Formula, Space group, System, Method, Remark, Result
indium arsenide, -, Cl on the As site, r2SCAN+rVV10 with HSE06 band edges, -, transition level above valence band (+2/+1) 0.41 eV; transition level below conduction band (+2/+1) 0.01 eV; transition level above valence band (+1/0) 0.42 eV; transition level below conduction band (+1/0) 0.00 eV
rock-salt MgSe, Fm-3m, Li on Mg's site, r2SCAN with HSE06 band edges, further charges may be stable, transition level above valence band (0/-1) 0.29 eV; transition level below conduction band (0/-1) 2.37 eV
YVO4, I41/amd, V vacancy, HSE06, further charges may be stable, transition level above valence band (+2/+1) 1.54 eV; transition level below conduction band (+2/+1) 3.04 eV; transition level above valence band (+1/-1) 3.15 eV; transition level below conduction band (+1/-1) 1.42 eV; transition level above valence band (-1/-3) 3.94 eV; transition level below conduction band (-1/-3) 0.63 eV
c-boron nitride, -, complex of H in an interstitial position and a N-site vacancy, HSE06, v_N–H_i can rearrange into a lower defect, transition level above valence band (+1/0) 3.39 eV; transition level below conduction band (+1/0) 2.40 eV
Ba2TiS4, No. 11, Ta on the Ti site, r2SCAN+rVV10 with HSE06 band edges, further charges may be stable, transition level above valence band (+1/0) 2.69 eV; transition level below conduction band (+1/0) 0.61 eV
β-RbSmMo2O8, -, Mo-on-Sm antisite, DD-RSH-CAM, 4f levels left out, transition level above valence band (+3/+2) 1.52 eV; transition level below conduction band (+3/+2) 5.58 eV; transition level above valence band (+2/+1) 2.95 eV; transition level below conduction band (+2/+1) 4.15 eV; transition level above valence band (+1/0) 4.05 eV; transition level below conduction band (+1/0) 3.05 eV
Al2MoO6, No. 136, Al-site vacancy, HSE06, further charges may be stable, transition level above valence band (+1/-3) 0.75 eV; transition level below conduction band (+1/-3) 1.46 eV
kyanite-type Al2GeO5, -, "Al-on-Ge antisite, atomic position 2i: 0.31, 0.29, 0.67", HSE06, further charges may be stable, transition level above valence band (0/-1) 0.98 eV; transition level below conduction band (0/-1) 5.06 eV
Cd4ZnTe5, R3m, Al on Zn's site, r2SCAN+rVV10 with HSE06 band edges, -, transition level above valence band (+1/0) 1.56 eV; transition level below conduction band (+1/0) 0.01 eV
Sb4(P2Se6)3, No. 14, "Se-site vacancy, crystallographic site 4e, x/a = 0.13, y/b = 0.15, z/c = 0.06", r2SCAN+rVV10 with HSE06 band edges, -, transition level above valence band (+2/0) 0.38 eV; transition level below conduction band (+2/0) 1.69 eV
praseodymium indate, No. 62, "Cl on the O site, on the 4c site with fractional coordinates (0.45, 0.25, 0.62)", HSE06, 4f levels left out, transition level above valence band (+1/0) 4.19 eV; transition level below conduction band (+1/0) 0.01 eV
wurtzite beryllium oxide, No. 186, beryllium divacancy, HSE06, v_Be–v_Be can rearrange into a lower defect, transition level above valence band (0/-1) 1.83 eV; transition level below conduction band (0/-1) 7.75 eV; transition level above valence band (-1/-2) 2.41 eV; transition level below conduction band (-1/-2) 7.17 eV
Ca4TiN4, No. 2, "Ti-on-Ca antisite, atomic position 2i: 0.26, 0.77, 0.52", DD-RSH-CAM, further charges may be stable, transition level above valence band (+2/+1) 2.37 eV; transition level below conduction band (+2/+1) 0.47 eV
wolframite-type ScTaO4, P2/c, interstitial Sc, r2SCAN with HSE06 band edges, -, transition level above valence band (+3/+2) 4.18 eV; transition level below conduction band (+3/+2) 1.62 eV; transition level above valence band (+2/+1) 4.51 eV; transition level below conduction band (+2/+1) 1.29 eV; transition level above valence band (+1/0) 4.80 eV; transition level below conduction band (+1/0) 1.00 eV
Ag2ZnIn2S5, Cm, "In vacancy, site 2a at 0.81 0 0.8", r2SCAN with HSE06 band edges, further charges may be stable, transition level above valence band (+1/-1) 0.33 eV; transition level below conduction band (+1/-1) 0.91 eV; transition level above valence band (-2/-3) 0.99 eV; transition level below conduction band (-2/-3) 0.25 eV
SnGe3Te4, Pmn21, "Ge vacancy, site 4b at 0.25 0.28 0.48", HSE06, "By its imaginary polar vibration the perfect crystal would distort at 0 K, and these numbers are for the undistorted form", transition level above valence band (0/-1) 0.00 eV; transition level below conduction band (0/-1) 0.74 eV; transition level above valence band (-1/-2) 0.00 eV; transition level below conduction band (-1/-2) 0.74 eV
Ag4CdSi2S7, No. 9, "Sr on the Ag site, site 4a: 0 0.1 0", r2SCAN with HSE06 band edges, -, transition level above valence band (+1/-1) 2.12 eV; transition level below conduction band (+1/-1) 0.26 eV
2H-tin disulfide, No. 164, interstitial Sn, DD-RSH-CAM, further charges may be stable, transition level above valence band (+4/+2) 1.27 eV; transition level below conduction band (+4/+2) 1.42 eV; transition level above valence band (+2/0) 2.23 eV; transition level below conduction band (+2/0) 0.47 eV
hafnium tetraiodide, No. 15, Al on the Hf site, HSE06, -, transition level above valence band (+1/0) 0.29 eV; transition level below conduction band (+1/0) 2.57 eV; transition level above valence band (0/-1) 0.91 eV; transition level below conduction band (0/-1) 1.95 eV
2H-tungsten diselenide, -, Ru in an interstitial position, HSE06, -, transition level above valence band (+2/+1) 0.30 eV; transition level below conduction band (+2/+1) 1.22 eV; transition level above valence band (+1/0) 0.67 eV; transition level below conduction band (+1/0) 0.85 eV; transition level above valence band (0/-1) 1.14 eV; transition level below conduction band (0/-1) 0.38 eV
wurtzstannite copper zinc silicon selenide, -, Cu-on-Zn antisite, r2SCAN with HSE06 band edges, -, transition level above valence band (0/-1) 0.07 eV; transition level below conduction band (0/-1) 1.60 eV
sapphire (alumina), -, complex of La on the Al site and Ge on the Al site, r2SCAN, some electrons of Ge_Al–La_Al(-3) may be the host's own, transition level above valence band (-1/-3) 6.69 eV
low quartz (silica), -, complex of F in an interstitial position and Zr on the Si site, HSE06, Zr_Si–F_i(+1) can rearrange into a lower defect; Zr_Si–F_i can rearrange into a lower defect; the host may rearrange around Zr_Si–F_i(+1), transition level above valence band (+1/0) 0.89 eV; transition level below conduction band (+1/0) 6.89 eV
calcium tungstate, No. 88, Ca-on-W antisite, HSE06, -, transition level above valence band (0/-1) 2.22 eV; transition level below conduction band (0/-1) 3.46 eV; transition level above valence band (-1/-2) 2.57 eV; transition level below conduction band (-1/-2) 3.12 eV; transition level above valence band (-2/-4) 2.86 eV; transition level below conduction band (-2/-4) 2.83 eV
HfZrO4, Pc, "W on Hf's site, an ordered alloy", r2SCAN, some electrons of W_Hf(-3) may be the host's own; some electrons of W_Hf(-4) may be the host's own, transition level above valence band (-3/-4) 4.55 eV
HgCdS2, Pna21, "F on S's site, site 4a at 0.08 0.62 0.63", r2SCAN+rVV10 with HSE06 band edges, further charges may be stable, transition level above valence band (+1/-1) 1.27 eV; transition level below conduction band (+1/-1) 0.05 eV
magnesium telluromolybdate, No. 18, Sb on the Te site, HSE06, -, transition level above valence band (+1/-1) 2.09 eV; transition level below conduction band (+1/-1) 2.10 eV
aktashite (Cu6Hg3As4S12), -, Li on the Hg site, r2SCAN with HSE06 band edges, -, transition level above valence band (0/-1) 0.04 eV; transition level below conduction band (0/-1) 1.21 eV
MgAs4, No. 92, "O on the As site, 8b position, fractional coordinates 0.02, 0.9, 0.13", HSE06, -, transition level above valence band (+1/0) 0.38 eV; transition level below conduction band (+1/0) 1.09 eV; transition level above valence band (0/-1) 0.75 eV; transition level below conduction band (0/-1) 0.72 eV
RuPSe, No. 14, Ru-site vacancy, HSE06, further charges may be stable, transition level above valence band (+1/0) 0.27 eV; transition level below conduction band (+1/0) 0.55 eV; transition level above valence band (0/-1) 0.55 eV; transition level below conduction band (0/-1) 0.26 eV; transition level above valence band (-1/-2) 0.62 eV; transition level below conduction band (-1/-2) 0.20 eV
triclinic tungsten trioxide, No. 2, H in an interstitial position, r2SCAN with HSE06 band edges, -, transition level above valence band (+1/0) 2.96 eV; transition level below conduction band (+1/0) 0.01 eV
SnGeS3, P21/c, In on Sn's site, HSE06, further charges may be stable, transition level above valence band (+1/-1) 0.92 eV; transition level below conduction band (+1/-1) 1.25 eV